First-principles data

rVV10 gives C8O4Te2 (space group Pnnm, #58) (+3% biaxial strain in the (001) plane, other dimensions held) a lowest zone-centre optic mode frequency (negative when imaginary) of 23.11 cm⁻¹.

r2SCAN meta-GGA gives Cu2NiPSe4 (space group P1, #1) a volume dependence of the magnetic moment, ∂ln m/∂ln V of 1.23.